{"compound": "CSc₄Se₃", "space_group": "#65", "method": "MACE-MPA-0 (machine-learned potential)", "cell volume per atom [Å3/atom]": 18}
{"compound": "Cd5S4Se", "space_group": "Cm", "method": "PBEsol", "cell volume per atom [Å3/atom]": 25}
{"compound": "Rb3Li2F6", "space_group": "Fmmm", "method": "HSE06", "computed energy gap for one spin direction [eV]": 7.63}
{"compound": "AlSe₂Sn", "space_group": "#140", "method": "HSE06 + SOC", "intrinsic conductivity per unit relaxation time (σ/τ) at T = 300 K [×10¹⁸ per Ω m s]": 260, "intrinsic conductivity per unit relaxation time (σ/τ) at T = 600 K [×10¹⁸ per Ω m s]": 260, "intrinsic conductivity per unit relaxation time (σ/τ) at T = 900 K [×10¹⁸ per Ω m s]": 260}